Calculated properties

Heusler AuCuZn2
functional: r2SCAN
calculated density: 11.49 g/cm3
energy above the convex hull of competing phases: 14 meV per atom
cohesive energy: 2.72 eV per atom
Fermi-level density of states: 0.23 per eV per atom

WPtGe2 (space group Fm-3m)
functional: r2SCAN
lowest q = 0 optical phonon frequency ν_opt (minus sign if imaginary): 120.7 cm-1
total EPC strength λ: 0.331
conduction-electron mean free path at 300 K: 12.24 nm

Mn3BN (space group Cmcm)
functional: r2SCAN
calculated density: 6.43 g/cm3
energy above the convex hull of competing phases: 156 meV per atom
cohesive energy: 4.53 eV per atom
Fermi-level density of states: 0.44 per eV per atom

ordered In1.5Ga0.5O3 (space group R3, no. 146), biaxially strained by -2.4% in the (0001) plane, cell otherwise fixed
functional: PBEsol
computed E_g: 1.75 eV

F12Mn2Zn3 (space group C2/m, no. 12)
functional: r2SCAN+U+rVV10
remark: the magnetic order is undecided
site magnetic moment (max.): 3.28 μB
μ_0M_s: 0.46 T
E(lowest non-FM order) − E(FM): 0.0 meV per magnetic atom

Al3O6Y (space group R3, no. 146)
functional: TPSS
computed E_g: 5.20 eV

NdMnCuGe2 (space group I-4m2)
functional: r2SCAN
E_form: -0.59 eV per atom

Al3NiPt (space group P3m1, no. 156)
functional: r2SCAN
computed E_g: 0.00 eV

Co2FeNi (space group Cmmm, no. 65)
functional: MACE-MPA-0 (machine-learned potential)
lowest q = 0 optical phonon frequency ν_opt (minus sign if imaginary): 87.33 cm-1

Nd8O19Se9Ti8 (space group C2/m, no. 12)
functional: r2SCAN, of the electrons alone, at long wavelengths
refractive index n: 2.687
refractive index anisotropy (Δn): 0.264

B1 ClNa
functional: PBE0@PBE
computed E_g: 7.30 eV
lab value: band gap 8.5 eV (ClNa structure, approximate value)

Pt3WZn (space group Imm2, no. 44), spin polarization neglected
functional: r2SCAN
calculated density: 18.50 g/cm3
cohesive energy: 5.65 eV per atom
Fermi-level density of states: 0.39 per eV per atom

Br6CsNb (space group F-43m, no. 216)
functional: r2SCAN+rVV10
cell volume per atom: 36.9 A^3/atom

OsTaW (space group P4mm, no. 99)
functional: r2SCAN
cell volume per atom: 16.0 A^3/atom

MoNbNiW (space group F-43m, no. 216)
functional: PBE
cell volume per atom: 15.4 A^3/atom

O8Si3Zr (space group P2/m, no. 10)
functional: LDA
lowest q = 0 optical phonon frequency ν_opt (minus sign if imaginary): 148.8 cm-1